La2CuRhO6 (#2)
functional: r2SCAN+U
distance to the convex hull: 5 meV atom⁻¹
total DOS at the Fermi energy: 0.14 per eV per atom
unrenormalized Sommerfeld coefficient γ0: 3.3 mJ/(mol K²)
density: 7.21 g cm⁻³

Mg2RhSn2 (#12)
functional: DFT-r2SCAN
distance to the convex hull: 63 meV atom⁻¹
atomization energy per atom: 3.41 eV/atom
total DOS at the Fermi energy: 0.37 per eV per atom
unrenormalized Sommerfeld coefficient γ0: 4.30 mJ/(mol K²)
density: 6.03 g cm⁻³
formation energy per atom including spin-orbit coupling: -0.330 eV/atom

Ba8RhAg6 (R-3)
functional: DFT-r2SCAN
distance to the convex hull: 55 meV atom⁻¹
atomization energy per atom: 2.80 eV/atom
total DOS at the Fermi energy: 0.65 per eV per atom
unrenormalized Sommerfeld coefficient γ0: 22.8 mJ/(mol K²)
density: 5.19 g cm⁻³

Zr2NbRh5 (Pbam)
functional: DFT-r2SCAN
distance to the convex hull: 0.0 meV atom⁻¹
atomization energy per atom: 6.39 eV/atom
total DOS at the Fermi energy: 0.43 per eV per atom
unrenormalized Sommerfeld coefficient γ0: 8.16 mJ/(mol K²)
density: 10.19 g cm⁻³

BaLaZn10 (#47)
functional: DFT-r2SCAN
distance to the convex hull: 39 meV atom⁻¹
atomization energy per atom: 1.99 eV/atom
total DOS at the Fermi energy: 0.35 per eV per atom
unrenormalized Sommerfeld coefficient γ0: 10.0 mJ/(mol K²)
density: 6.88 g cm⁻³

PuCu2P2 (P-3m1)
functional: DFT-r2SCAN
distance to the convex hull: 0.0 meV atom⁻¹
atomization energy per atom: 4.32 eV/atom
total DOS at the Fermi energy: 0.46 per eV per atom
unrenormalized Sommerfeld coefficient γ0: 5.35 mJ/(mol K²)
density: 8.48 g cm⁻³
formation energy per atom including spin-orbit coupling: -0.762 eV/atom

ScHf4In (#65)
functional: DFT-r2SCAN
distance to the convex hull: 35 meV atom⁻¹
atomization energy per atom: 5.46 eV/atom
total DOS at the Fermi energy: 0.83 per eV per atom
unrenormalized Sommerfeld coefficient γ0: 11.76 mJ/(mol K²)
density: 10.76 g cm⁻³
formation energy per atom including spin-orbit coupling: -0.151 eV/atom

Sc3CoPt2 (Cmmm)
functional: DFT-r2SCAN
distance to the convex hull: 2 meV atom⁻¹
atomization energy per atom: 5.70 eV/atom
total DOS at the Fermi energy: 0.42 per eV per atom
unrenormalized Sommerfeld coefficient γ0: 5.88 mJ/(mol K²)
density: 9.45 g cm⁻³
formation energy per atom including spin-orbit coupling: -0.995 eV/atom

V2MoRh (Cmcm)
functional: DFT-r2SCAN
distance to the convex hull: 30 meV atom⁻¹
atomization energy per atom: 5.38 eV/atom
total DOS at the Fermi energy: 0.82 per eV per atom
unrenormalized Sommerfeld coefficient γ0: 7.72 mJ/(mol K²)
density: 8.98 g cm⁻³

Mg2PdPt5 (#55)
functional: DFT-r2SCAN
distance to the convex hull: 1 meV atom⁻¹
atomization energy per atom: 5.09 eV/atom
total DOS at the Fermi energy: 1.03 per eV per atom
unrenormalized Sommerfeld coefficient γ0: 19.52 mJ/(mol K²)
density: 15.47 g cm⁻³
formation energy per atom including spin-orbit coupling: -0.576 eV/atom

Pu2H2TeSe (#164)
functional: DFT-r2SCAN
distance to the convex hull: 12 meV atom⁻¹
atomization energy per atom: 3.94 eV/atom
total DOS at the Fermi energy: 0.35 per eV per atom
unrenormalized Sommerfeld coefficient γ0: 4.92 mJ/(mol K²)
density: 10.05 g cm⁻³
formation energy per atom including spin-orbit coupling: -1.265 eV/atom

Sc3AgC (Imma)
functional: DFT-r2SCAN
distance to the convex hull: 0.0 meV atom⁻¹
atomization energy per atom: 4.99 eV/atom
total DOS at the Fermi energy: 0.96 per eV per atom
unrenormalized Sommerfeld coefficient γ0: 11.35 mJ/(mol K²)
density: 4.64 g cm⁻³

HfTaNb2 (#123)
functional: DFT-r2SCAN
distance to the convex hull: 68 meV atom⁻¹
atomization energy per atom: 6.73 eV/atom
total DOS at the Fermi energy: 1.48 per eV per atom
unrenormalized Sommerfeld coefficient γ0: 13.92 mJ/(mol K²)
density: 11.88 g cm⁻³
formation energy per atom including spin-orbit coupling: 0.061 eV/atom

TbIrGe (#62)
functional: DFT-r2SCAN
remark: 4f levels left out
distance to the convex hull: 0.0 meV atom⁻¹
total DOS at the Fermi energy: 0.34 per eV per atom
unrenormalized Sommerfeld coefficient γ0: 2.37 mJ/(mol K²)
density: 12.52 g cm⁻³
formation energy per atom including spin-orbit coupling: -1.022 eV/atom

HoNiIn (P-62m)
functional: DFT-r2SCAN
distance to the convex hull: 5 meV atom⁻¹
total DOS at the Fermi energy: 0.87 per eV per atom
unrenormalized Sommerfeld coefficient γ0: 6.15 mJ/(mol K²)
density: 9.56 g cm⁻³

Ti2W2Mn (#139)
functional: DFT-r2SCAN
distance to the convex hull: 39 meV atom⁻¹
atomization energy per atom: 5.76 eV/atom
total DOS at the Fermi energy: 0.99 per eV per atom
unrenormalized Sommerfeld coefficient γ0: 11.60 mJ/(mol K²)
density: 11.09 g cm⁻³
formation energy per atom including spin-orbit coupling: -0.042 eV/atom

Ni3RhPt3 (R-3)
functional: DFT-r2SCAN
distance to the convex hull: 53 meV atom⁻¹
atomization energy per atom: 5.27 eV/atom
total DOS at the Fermi energy: 0.94 per eV per atom
unrenormalized Sommerfeld coefficient γ0: 15.54 mJ/(mol K²)
density: 15.4 g cm⁻³
formation energy per atom including spin-orbit coupling: -0.055 eV/atom

YTiFe10 (#47)
functional: DFT-r2SCAN
distance to the convex hull: 117 meV atom⁻¹
atomization energy per atom: 4.57 eV/atom
total DOS at the Fermi energy: 0.55 per eV per atom
unrenormalized Sommerfeld coefficient γ0: 15.6 mJ/(mol K²)
density: 6.80 g cm⁻³

Sr2Au3InSn4 (#115)
functional: DFT-r2SCAN
distance to the convex hull: 12 meV atom⁻¹
atomization energy per atom: 3.48 eV/atom
total DOS at the Fermi energy: 0.23 per eV per atom
unrenormalized Sommerfeld coefficient γ0: 5.5 mJ/(mol K²)
density: 8.73 g cm⁻³
formation energy per atom including spin-orbit coupling: -0.556 eV/atom

Sc4Hf2Al3N3 (#15)
functional: DFT-r2SCAN
distance to the convex hull: 119 meV atom⁻¹
atomization energy per atom: 5.73 eV/atom
total DOS at the Fermi energy: 0.35 per eV per atom
unrenormalized Sommerfeld coefficient γ0: 9.8 mJ/(mol K²)
density: 5.71 g cm⁻³
formation energy per atom including spin-orbit coupling: -1.234 eV/atom

Sc2Pd2Al (#71)
functional: DFT-r2SCAN
distance to the convex hull: 47 meV atom⁻¹
atomization energy per atom: 4.82 eV/atom
total DOS at the Fermi energy: 0.61 per eV per atom
unrenormalized Sommerfeld coefficient γ0: 7.15 mJ/(mol K²)
density: 6.00 g cm⁻³

Mg8Pd2Ag (#12)
functional: DFT-r2SCAN
distance to the convex hull: 23 meV atom⁻¹
atomization energy per atom: 2.58 eV/atom
total DOS at the Fermi energy: 0.31 per eV per atom
unrenormalized Sommerfeld coefficient γ0: 8.0 mJ/(mol K²)
density: 4.13 g cm⁻³

Co4GaGe3 (#146)
functional: DFT-r2SCAN
distance to the convex hull: 39 meV atom⁻¹
atomization energy per atom: 4.26 eV/atom
total DOS at the Fermi energy: 0.19 per eV per atom
unrenormalized Sommerfeld coefficient γ0: 3.60 mJ/(mol K²)
density: 8.87 g cm⁻³

IrCuGa (#187)
functional: DFT-r2SCAN
distance to the convex hull: 108 meV atom⁻¹
atomization energy per atom: 4.81 eV/atom
total DOS at the Fermi energy: 0.31 per eV per atom
unrenormalized Sommerfeld coefficient γ0: 2.19 mJ/(mol K²)
density: 13.61 g cm⁻³
formation energy per atom including spin-orbit coupling: -0.183 eV/atom